Calculated properties

Formula  Symmetry  Method  Result
W₂O₂Cl₅F  C2/m  r2SCAN+rVV10  volume per atom 23 Å³ per atom
CaMgPtIn  Cmc2₁  r2SCAN  plasma frequency ωp 4.08 eV; RMS Fermi velocity 5.94 ×10⁵ m/s; figure of merit ρ0λ 19.5 ×10⁻¹⁶ Ω m²; lowest plasma frequency ωp 2.49 eV; largest principal value of ωp 4.74 eV; ρλ product along the best axis 13.7 ×10⁻¹⁶ Ω m²